Computed values

Task: estimate the DFT-HSE06 result for the point defect Al_Sn in Sn2TeSe6 in C2/m.
Answer: transition level above valence band (0/-1) 0.01 eV and transition level below conduction band (0/-1) 0.58 eV

Q: What does r²SCAN with HSE06 band edges give for the point defect Zr_Y in yttrium molybdate (Y2Mo3O12) in Pba2 (4c (0.19, 0.5, 0.47)) (remark: further charges may be stable)?
A: The transition level above valence band (+1/0) is 3.72 eV and the transition level below conduction band (+1/0) is 1.31 eV.

Q: What does DFT-HSE06 give for the point defect Ag_Te in silver tellurite (Ag2TeO3) in P2_1/c?
A: The transition level above valence band (-2/-3) is 1.66 eV and the transition level below conduction band (-2/-3) is 1.46 eV.

Q: What does DFT-r2SCAN give for a N_Si-Ni_i pair in silicon (Si) (remark: the host may rearrange around N_Si–Ni_i(0))?
A: The transition level above valence band (+1/0) is -0.01 eV.

Q: What does r²SCAN with HSE06 band edges give for the point defect Va_Mg in CdMgO2 in Cm (Wyckoff site 2a, x = 0, y = 0, z = 0) (remark: further charges may be stable)?
A: The transition level above valence band (-1/-2) is 1.97 eV and the transition level below conduction band (-1/-2) is 0.46 eV.

Task: estimate the r²SCAN with HSE06 band edges result for Cu on Mg's site in CuMg2AlSe4 in I-42m (remark: further charges may be stable).
Answer: transition level above valence band (0/-1) 1.16 eV and transition level below conduction band (0/-1) 1.56 eV

Q: What does DFT-HSE06 give for interstitial Cl in amorphous Si3N4 (mean over sites) (remark: this method failed its lab check in oxides; a learned potential made the glass)?
A: The transition level above valence band (+1/0) is 1.42 eV, the transition level below conduction band (+1/0) is 2.79 eV, the transition level above valence band (0/-1) is 0.99 eV, the transition level below conduction band (0/-1) is 3.22 eV, the transition level above valence band (+1/-1) is 1.20 eV and the transition level below conduction band (+1/-1) is 3.01 eV.

Task: estimate the DFT-HSE06 result for the point defect Li_i in cubic boron arsenide.
Answer: transition level above valence band (+1/0) 1.79 eV and transition level below conduction band (+1/0) 0.04 eV

Task: estimate the r²SCAN with HSE06 band edges result for the point defect Va_B in Ba2BO3Br in P-3m1.
Answer: transition level above valence band (-1/-2) 3.13 eV, transition level below conduction band (-1/-2) 1.75 eV, transition level above valence band (-2/-3) 3.23 eV and transition level below conduction band (-2/-3) 1.66 eV

Q: What does DFT-HSE06 give for an O_C-Ti_Si pair in 4H-silicon carbide?
A: The transition level above valence band (+2/+1) is 1.57 eV, the transition level below conduction band (+2/+1) is 1.57 eV, the transition level above valence band (+1/0) is 2.28 eV, the transition level below conduction band (+1/0) is 0.86 eV, the transition level above valence band (0/-1) is 2.62 eV and the transition level below conduction band (0/-1) is 0.52 eV.

Task: estimate the PBE0 result for a vacancy of Hf next to interstitial H in HfZrO4 in Pc (an ordered alloy).
Answer: transition level above valence band (-1/-3) 2.03 eV

Task: estimate the r²SCAN+rVV10 with HSE06 band edges result for the point defect Cl_S in orthorhombic germanium disulfide (at (0.09, 0.27, 0.41) on the 16b Wyckoff position).
Answer: transition level above valence band (+1/0) 1.86 eV, transition level below conduction band (+1/0) 1.66 eV, transition level above valence band (0/-1) 2.24 eV and transition level below conduction band (0/-1) 1.28 eV